| Crystal | Functional | Starting DFT (r2SCAN) gap for G0W0 [eV] |
|---|---|---|
| LSO (lutetium monosilicate) | derived from DFT (r2SCAN) | 5.02 |